Simulation summary

Calculations on Hf2Zr2NbC4N (R-3m) with r²SCAN yield a total spin moment per formula unit of 0.00 μB.
With r2SCAN+D4, we obtain for GePoO4 (I41/amd) a total spin moment per formula unit of 0.00 μB.
With GGA-PBEsol, we obtain for FePt<sub>6</sub>Ag (P4/mmm) a total spin moment per formula unit of 4.31 μB.
With optB86b-vdW, we obtain for 4H-CdI<sub>2</sub> (P6<sub>3</sub>mc) a total spin moment per formula unit of 0.00 μB.
Calculations on wurtz-stannite Li<sub>2</sub>CdGeO<sub>4</sub> with r²SCAN yield a total spin moment per formula unit of 0.00 μB.
Calculations on Ce2TeI2 (R-3m) with r2SCAN+rVV10 (remark: the magnetic order is undecided) yield a total spin moment per formula unit of 2.48 μB.
Calculations on Zr<sub>2</sub>MoSi<sub>2</sub> (P4/mbm) with r²SCAN yield a total spin moment per formula unit of 0.00 μB.
Calculations on MnPd<sub>4</sub>Pt<sub>4</sub> (I4/mmm) with r²SCAN yield a total spin moment per formula unit of 6.47 μB.
With r²SCAN, we obtain for Ba6HgSn3Ta2O18 (I4/m) a total spin moment per formula unit of 0.00 μB.
With MVS, we obtain for MgNd<sub>2</sub>CoCd (P4/mmm) (remark: doubtful; another spin order may be lower) a total spin moment per formula unit of 7.07 μB.
With r2SCAN+rVV10, we obtain for CsNb<sub>3</sub>Te<sub>3</sub> (P6<sub>3</sub>/m) a total spin moment per formula unit of 0.00 μB.
Calculations on Sr<sub>2</sub>AuReO<sub>6</sub> (P2<sub>1</sub>/c) with r²SCAN yield a total spin moment per formula unit of 0.00 μB.
Calculations on Bi<sub>4</sub>Te<sub>5</sub>S (R-3m) with r2SCAN+rVV10 yield a total spin moment per formula unit of 0.00 μB.
With r²SCAN, we obtain for Fe12GeSi8Te3 (P4mm) a total spin moment per formula unit of 0.00 μB.
Calculations on NiPt3 (P4/nmm) with GGA-PBEsol (remark: another spin order may be lower) yield a total spin moment per formula unit of 0.80 μB.
Calculations on Lu<sub>11</sub>Ag<sub>9</sub>F<sub>42</sub> (P4/m) with HSE yield a total spin moment per formula unit of 0.00 μB.
With r2SCAN+rVV10, we obtain for Au2ZrCl6 (I4/m) a total spin moment per formula unit of 0.00 μB.
With PBEsol+SOC, we obtain for MnFe (Pm-3m) (remark: other calculations of this phase find no net moment) a total spin moment per formula unit of 3.04 μB.
With LDA+U, we obtain for HfV<sub>3</sub>O<sub>8</sub> (C2/m) (remark: another spin order may be lower) a total spin moment per formula unit of 3.0 μB.
With r2SCAN+rVV10, we obtain for Mg<sub>2</sub>Cd<sub>3</sub>Se<sub>5</sub> (Cmc2<sub>1</sub>) a total spin moment per formula unit of 0.00 μB.
With r²SCAN, we obtain for Er<sub>2</sub>Ni<sub>2</sub>I (P6<sub>3</sub>/mmc) (remark: 4f moments left out) a total spin moment per formula unit of 0.14 μB.
Calculations on MgMn2F6 (R3) with PBE+U yield a total spin moment per formula unit of 0.00 μB.
Calculations on CoPtNi<sub>2</sub> (C2/m) with optB86b-vdW (remark: another spin order may be lower) yield a total spin moment per formula unit of 3.39 μB.
With r²SCAN, we obtain for SrAgPb (P-6m2) a total spin moment per formula unit of 0.00 μB.